Computed values

We ran PBEsol+DMFT at 600 K with a fixed double counting on MnAlSi [Fdd2] (double counting: fixed, kelvin: 600) and found that its relative DMFT spectral weight of the magnetic ions at the poorer gap edge (taken as 0 for no gap or a gap set by a wide band) is 0.0 % and its site-averaged persistent magnetic moment μ_Mn in DMFT is 0.1 μB.
When NbV4O5 [C2/m] is calculated with r2SCAN+U, the ΔEf is -1.96 eV atom⁻¹.